Calculated properties

r²SCAN+rVV10 run on BaLa5Te8 in I-4, #82, (101) slab, top layer half a layer of Te, then Ba finished: work function Φ = 3.23 eV